DFT results

| compound | symmetry | functional | magnetic moment [μB/formula unit] |
|---|---|---|---|
| Na2Pt3O8 | C2/m | r2SCAN meta-GGA | 2.00 |
| Co2NbGa | Fm-3m | r2SCAN meta-GGA | 2.0 |
| BrCl | P2 | r²SCAN+rVV10 | 0.00 |
| FeTiSbO<sub>6</sub> | P4<sub>2</sub>nm, no. 102 | r²SCAN+U | 0.00 |
| CaAg2Ge2 | I4/mmm | r2SCAN meta-GGA | 0.00 |
| Fe<sub>3</sub>S<sub>4</sub> (iron(II,III) sulfide) | C2/m, no. 12 | r2SCAN meta-GGA | 0.05 |
| RbCu<sub>3</sub>S<sub>2</sub> | C2/m, no. 12 | HSE06 hybrid DFT | 0.00 |
| Rb<sub>8</sub>Co<sub>3</sub>O<sub>8</sub> | C2/m, no. 12 | r²SCAN+U | 11.00 |